compound & symmetry & theory & result \\
\hline
Ti₂TaNbCo₁₂ & I4/mmm, tetragonal & RPBE & volume of the unit cell 384.4 Å³; number of formula units Z 2; volume per atom 12.01 Å³ \\
TiNbGa₂As₂ & P4mm, tetragonal & DFT-PBEsol & volume of the unit cell (6 atoms) 98.94 Å³; volume per atom 16.49 Å³ \\
SnGeSeTe & Pm, monoclinic & MS1 & volume of the unit cell 111.0 Å³; number of formula units Z 1 \\
CaIrAlGa₅ & P4mm, tetragonal & SevenNet-0 (machine-learned potential) & volume of the unit cell (8 atoms) 154.9 Å³ \\